compound, space group, functional, conventional cell volume [Å³], number of formula units Z
orthorhombic GaAl4N5 (gallium aluminum nitride), #44, PET-OMAD-S (machine-learned potential), 213.4, 2